Ba2VN3 (Cmce), Ba vacancy, site 8f at 0 0.06 0.15 / r2SCAN with HSE06 band edges (remark: further charges may be stable) / charge-state transition level (−/2−) referenced to the VBM: 0.53 eV / charge-state transition level (−/2−) under the CBM: 1.87 eV
monoclinic C14H18O7 (No. 4) / HSE06 hybrid DFT / calculated lowest direct bandgap: 5.63 eV / calculated band gap with SOC: 5.61 eV